Computed values

According to r2SCAN, Ra3Er4O9 (space group R3) has a unit-cell volume (hexagonal axes) of 815.0 Å³ and a number of formula units Z of 3. According to SevenNet-0 (machine-learned potential), rhombohedral Sn2MgCaO6 (space group #146) has a unit-cell volume (hexagonal axes, 30 atoms) of 382.4 Å³. According to PBE+U, monoclinic Mn2Ag2Li4O7 (space group #5) has a unit-cell volume (30 atoms) of 319.2 Å³ and a volume per atom of 10.64 Å³. According to r2SCAN, orthorhombic Ho4GeSi3 (space group #25) has a unit-cell volume of 171.2 Å³ and a number of formula units Z of 1. According to r²SCAN+rVV10, monoclinic Ga16Ni7TeS32 (space group #12) has a unit-cell volume of 2223 Å³ and a number of formula units Z of 2. According to r2SCAN, tetragonal Ir2SrGe2 (space group #139) has a unit-cell volume of 190.6 Å³, a number of atoms in the cell of 10 and a volume per atom of 19.06 Å³. According to r2SCAN, orthorhombic NaKGeO3 (space group #33) has a unit-cell volume (Z = 4) of 349.4 Å³ and a volume per atom of 14.56 Å³. According to PBEsol, ScFe2 (space group Fd-3m) has a unit-cell volume (Z = 8) of 320.2 Å³.